{"compound": "Ni₆Pt₆CoMn", "space_group": "Cm", "method": "MACE-MPA-0 (machine-learned potential)", "unit cell volume (28 atoms) [Å³]": 377.2}